DFT results

1. Mg3ZnTe4 in I-42m, (102) surface: r2SCAN meta-GGA adsorption energy of whole H2 in r2SCAN -0.10 eV
2. Sr4Zn3Ga intermetallic in Pmm2: r2SCAN meta-GGA magnetisation 0.034 T, spin polarisation at Fermi level 4 %
3. C6H8FNSe2 in P41: r2SCAN+D3(BJ) (remark: doubtful: the cell isn't fully relaxed) volume 10.3 Å³/atom
4. CsCaP3O9 in Pnma, evaluated at temperature T = 300 K: r2SCAN meta-GGA cubic forces at classical thermal displacements percent of harmonic 13
5. ZrIrIn5 intermetallic in P4/mmm: r2SCAN meta-GGA states at the Fermi level 0.42 per eV per atom
6. In13Ge2B2As15S64 in P1: r2SCAN+rVV10 formation energy -0.29 eV/atom
7. zirconium vanadium oxide (ZrV2O7) in Pa-3, V(2p3/2) photoemission peak: HSE06 hybrid DFT binding energy from the valence band top 514.10 eV
8. CaF2 in Fm-3m, interstitial H: PBE0 metastable transition level above valence band (+1/0) 6.77 eV, metastable transition level above valence band (0/-1) 6.09 eV
9. CaFe2(SeO3)4 in P1: r2SCAN+U bulk over shear modulus 1.93, longitudinal sound speed 4.86 km/s, transverse sound speed 2.69 km/s, mean sound speed 3.00 km/s, Debye temperature 374 K, minimum lattice thermal conductivity 1.0 W/(m K)
10. MgTe2O5 in Pbcn, magnesium-on-tellurium antisite defect (Mg_Te): r2SCAN with HSE06 band edges (remark: further charges may be stable) zero phonon line (electron capture at charge -1) 1.90 eV, relaxation energy (electron capture at charge -1) 0.90 eV, mean phonon energy (electron capture at charge -1) 54 meV, lower bound on the Huang Rhys factor (electron capture at charge -1) 16.7, classical barrier to nonradiative capture (electron capture at charge -1) 0.28 eV, emission peak if radiative (electron capture at charge -1) 1.00 eV
11. Cs2Nd2PaSe6 in C2/m: r2SCAN+rVV10 site moments without 4f moments (Pa) 0.96 μB
12. C8H7IO in Cc: r2SCAN+rVV10 electron density of states mass 16 m_e, effective density of conduction states at 300 K 1.6e+21 per cm³, distance to the next conduction band 0.00 eV, hole mass 4.2 m_e, hole density of states mass 4.7 m_e, effective density of valence states at 300 K 2.6e+20 per cm³
13. VMnPd2 in P4/mmm: r2SCAN meta-GGA mean Bader charge (V) 1.04 e, mean Bader charge (Mn) 0.63 e, mean Bader charge (Pd) -0.83 e
14. yttrium vanadium oxide (YVO4) in Cmcm, cobalt-on-yttrium substitution (Co_Y): r2SCAN with HSE06 band edges transition level above valence band (+2/+1) 0.65 eV, transition level below conduction band (+2/+1) 4.23 eV, transition level above valence band (+1/0) 1.19 eV, transition level below conduction band (+1/0) 3.68 eV, transition level above valence band (0/-1) 2.37 eV, transition level below conduction band (0/-1) 2.51 eV
15. Er4Rh7Sb6 in Im-3m: r2SCAN meta-GGA interband ε2 (3 eV) 12, interband ε2 (5 eV) 9.1
16. KAuI3 in P21/c: r2SCAN+rVV10 electron density of states mass 1.1 m_e, effective density of conduction states at 300 K 3e+19 per cm³, distance to the next conduction band 0.00 eV, hole mass 0.51 m_e, hole density of states mass 4.1 m_e, effective density of valence states at 300 K 2.1e+20 per cm³
17. HoNiSi2 in Cmcm: r2SCAN meta-GGA volume 15.9 Å³/atom
18. AlGa3P2Sb2 in C2: r2SCAN meta-GGA lowest optical phonon at the zone centre (negative if imaginary) 77.54 cm⁻¹, mean electronic relative permittivity 11.35, long-wavelength refractive index (mean over directions) 3.369
19. SrMgZnSn2 intermetallic in I-4m2: r2SCAN meta-GGA states at the Fermi level 0.27 per eV per atom
20. lanthanum bismuth antimonide (La4BiSb2) in I-42d: r2SCAN+rVV10 states at Fermi level with spin-orbit coupling 1.08 per eV per atom
21. Be3ZnSe4 in P-43m: GGA-PBEsol static dielectric constant 8.5
22. YCuPb intermetallic in P6_3mc, electron transport: r2SCAN + spin-orbit coupling (remark: The undoped crystal's own electrons and holes change the coefficient by 10 μV/K or more up to 10²¹ per cm³ at 300 K, up to 10²¹ at 600 K and up to 10²¹ at 900 K, and the second set's often at heavier doping and lower temperature too. Those values hang on the overlap, and on giving electrons and holes the same relaxation time. r2SCAN can close a real gap. HSE06 gives these bands no gap) Seebeck coefficient at 600 K (doping 1e+18 per cm³) -29 μV/K, Seebeck coefficient at 600 K (doping 1e+19 per cm³) -29 μV/K, Seebeck coefficient at 600 K (doping 1e+20 per cm³) -30 μV/K, Seebeck coefficient at 600 K (doping 1e+21 per cm³) -32 μV/K
23. KF·2H2O in Pmc21: r2SCAN+rVV10 volume 11.2 Å³/atom
24. barium strontium chloride (Ba3SrCl8) in Pm-3m: r2SCAN meta-GGA mean lattice thermal conductivity at 300 K 2.007 W/(m K), mean lattice thermal conductivity at 300 K with a single isotope of each element 2.021 W/(m K)